Calculated properties

We ran r²SCAN on Si: the Si(001) surface with 1 C, 2 O and 3 H added, structure 9a87b7 and found that its energy from the start is -0.46 eV.